MgPbSe2 [C2/m], (100) surface, 10.1 Å film by HSE06 => calculated electronic band gap 0.64 eV
intermetallic Ti2NbRh3 [P4/mmm, tetragonal] by PBEsol => frequency of the lowest Γ-point optical mode (negative values denote imaginary frequencies) 84.12 1/cm